Calculations on B2 IrAl with LDA yield a unit cell volume (Z = 1) of 26.41 Å³.